According to r2SCAN+U, CoLaB₅O₁₀ (space group P2₁/c, No. 14) has a heat of formation of -2.77 eV atom⁻¹.
At the MS-PBEl level, YCuF6 (space group R-3m) (remark: doubtful: it includes the strain energy of another functional's geometry) shows a heat of formation of -2.40 eV atom⁻¹.
At the r2SCAN level, CaCu3Ti4O12 (space group Im-3) shows a heat of formation of -2.58 eV atom⁻¹.
At the r2SCAN level, Na2HPO4·H2O (space group P-1) shows a heat of formation of -1.87 eV atom⁻¹.
At the r2SCAN+D3(BJ) level, Al₄ScY₃O₁₂ (space group Pm, No. 6) shows a heat of formation of -3.67 eV atom⁻¹.
At the r2SCAN+U level, Co₃Cu₆Y₃Ba₆O₂₂ (space group P2/m, No. 10) shows a heat of formation of -2.16 eV atom⁻¹.
According to PET-OMat-S+D3(BJ) (machine-learned potential), CdPbBr₂I₂ (space group C2/m, No. 12) has a heat of formation of -1.01 eV atom⁻¹.
According to r2SCAN, AlZnZr₂ (space group I4/mmm, No. 139) has a heat of formation of -0.39 eV atom⁻¹.
According to r2SCAN, Zn3InN3 (space group P63/mmc) has a heat of formation of 0.01 eV atom⁻¹.
At the r2SCAN level, AgNaS (space group P4/nmm, No. 129) shows a heat of formation of -0.74 eV atom⁻¹.
According to r2SCAN, CdF2 (space group P42/mnm) has a heat of formation of -2.45 eV atom⁻¹. In experiments on CdF2 (Fm-3m), the formation enthalpy is -700.4 kJ/mol, or -2.42 eV/atom (298 K, fluorine bomb calorimetry).
At the HSEsol level, α-Co₂SiO₄ shows a heat of formation of -2.14 eV atom⁻¹. As measured, it has a formation enthalpy of -1412 kJ/mol (olivine, 298.15 K).
At the r2SCAN+D3(BJ) level, LaIBr (space group P2₁/m, No. 11) shows a heat of formation of -2.01 eV atom⁻¹.
At the r2SCAN level, Be₂CeNaH₈ (space group R3̄, No. 148) shows a heat of formation of -0.36 eV atom⁻¹.
At the r2SCAN+rVV10 level, C₁₂H₈FN₃ (space group P1̄, No. 2) shows a heat of formation of -0.04 eV atom⁻¹.
According to HSE06+D3(BJ), MoNbZr₂S₈ (space group Imm2, No. 44) has a heat of formation of -1.34 eV atom⁻¹.
According to r2SCAN, CuCo₅Ge₃ (space group P6₃/mcm, No. 193) has a heat of formation of 0.02 eV atom⁻¹.
According to r2SCAN+U, Ba2FeGe2O7 (space group P-421m) has a heat of formation of -2.42 eV atom⁻¹.
At the r2SCAN level, NaTaSeS (space group P63mc) shows a heat of formation of -1.23 eV atom⁻¹.
At the LDA level, IrLiCs₂Cl₆ (space group Fm3̄m, No. 225) (remark: doubtful: it includes the strain energy of another functional's geometry) shows a heat of formation of -1.60 eV atom⁻¹.
At the r2SCAN level, Be₂ZrC₂ (space group P3̄m1, No. 164) shows a heat of formation of -0.50 eV atom⁻¹.
According to r2SCAN+rVV10, TmTe₂ (space group P4/nmm, No. 129) has a heat of formation of -1.29 eV atom⁻¹.
At the r2SCAN level, CuNbHf (space group P4/nmm, No. 129) shows a heat of formation of -0.10 eV atom⁻¹.
According to PBEsol, PdLaMgSi₂ (space group I4̄m2, No. 119) has a heat of formation of -0.80 eV atom⁻¹.